DFT results

Calculations on the monoclinic YTaO4 (001)/orthorhombic CaTiO3 (010) heterojunction with r2SCAN+rVV10 with HSE06 band edges yield a VBM of YTaO4 relative to CaTiO3 of -0.10 eV and a CBM of YTaO4 relative to CaTiO3 of 1.61 eV.
When the interface of Si with GdAlO3 (hexagonal) is measured, the conduction band offset is 2.1 eV (GdAlO3's edge is the higher, film, internal photoemission). Calculations on Pnma GdAlO3(001) on Fd-3m Si(110) with r2SCAN+rVV10 with HSE06 band edges (remark: 4f levels left out) yield a VBM of GdAlO3 relative to Si of -4.33 eV and a CBM of GdAlO3 relative to Si of 1.39 eV.
With r2SCAN+rVV10 with HSE06 band edges, we obtain for the hexagonal MoS2 (0001)/orthorhombic RuGa2 (001) heterojunction a VBM of MoS2 relative to RuGa2 of -0.896 eV and a CBM of MoS2 relative to RuGa2 of -0.0392 eV.
Calculations on F-43m ZnS(110) on C2/c GdNbO4(010) with r2SCAN+rVV10 with HSE06 band edges (remark: 4f levels left out) yield a VBM of ZnS relative to GdNbO4 of 2.28 eV and a CBM of ZnS relative to GdNbO4 of 0.499 eV.
With r2SCAN+rVV10 with HSE06 band edges, we obtain for the half-Heusler ZrCoBi (110)/tetragonal AgGaSe2 (101) heterojunction a VBM of ZrCoBi relative to AgGaSe2 of 0.502 eV and a CBM of ZrCoBi relative to AgGaSe2 of 0.408 eV.
With r2SCAN+rVV10 with HSE06 band edges, we obtain for I-4 Cu2ZnSnSe4(001) on P31c Si3N4(10-10) a VBM of Cu2ZnSnSe4 relative to Si3N4 of 1.48 eV and a CBM of Cu2ZnSnSe4 relative to Si3N4 of -3.90 eV.
With r2SCAN+rVV10 with HSE06 band edges, we obtain for the defect chalcopyrite ZnIn2Se4 (100)/tetragonal CaHI (001) heterojunction a VBM of ZnIn2Se4 relative to CaHI of -0.165 eV and a CBM of ZnIn2Se4 relative to CaHI of -2.26 eV.
With r2SCAN+rVV10 with HSE06 band edges, we obtain for the tetragonal BAsO4 (100)/tetragonal BaHI (001) heterojunction a VBM of BAsO4 relative to BaHI of -5.11 eV and a CBM of BAsO4 relative to BaHI of -1.86 eV.
With r2SCAN+rVV10 with HSE06 band edges, we obtain for R3m BaTiO3(11-20) on R-3c AlF3(10-14) a VBM of BaTiO3 relative to AlF3 of 3.90 eV and a CBM of BaTiO3 relative to AlF3 of -3.18 eV.
Calculations on Fm-3m NaBr(100) on P63/mmc LiO(10-12) with r2SCAN+rVV10 with HSE06 band edges yield a VBM of NaBr relative to LiO of -0.913 eV and a CBM of NaBr relative to LiO of 0.0626 eV.
With r2SCAN+rVV10 with HSE06 band edges, we obtain for Fm-3m CaF2(110) on Ia-3 Ho2O3(110) (remark: 4f levels left out) a VBM of CaF2 relative to Ho2O3 of -2.94 eV and a CBM of CaF2 relative to Ho2O3 of 1.01 eV.
With r2SCAN+rVV10 with HSE06 band edges, we obtain for the hexagonal BaNiO3 (10-10)/orthorhombic SiS2 (100) heterojunction a VBM of BaNiO3 relative to SiS2 of 1.54 eV and a CBM of BaNiO3 relative to SiS2 of 0.86 eV.
With r2SCAN+rVV10 with HSE06 band edges, we obtain for the orthorhombic InS (010)/monoclinic Ba3P14 (10-1) heterojunction a VBM of InS relative to Ba3P14 of -0.43 eV and a CBM of InS relative to Ba3P14 of -0.98 eV.
With r2SCAN+rVV10 with HSE06 band edges, we obtain for the cubic CoAl2O4 (100)/cubic BaSnO3 (100) heterojunction a VBM of CoAl2O4 relative to BaSnO3 of 1.40 eV and a CBM of CoAl2O4 relative to BaSnO3 of 3.91 eV.
Calculations on the cubic Rb2TeCl6 (110)/monoclinic ZnWO4 (110) heterojunction with r2SCAN+rVV10 with HSE06 band edges yield a VBM of Rb2TeCl6 relative to ZnWO4 of 1.24 eV and a CBM of Rb2TeCl6 relative to ZnWO4 of -0.0308 eV.
With r2SCAN+rVV10 with HSE06 band edges, we obtain for I4/mmm KAgO(110) on Cmcm InPO4(010) a VBM of KAgO relative to InPO4 of 3.08 eV and a CBM of KAgO relative to InPO4 of 1.51 eV.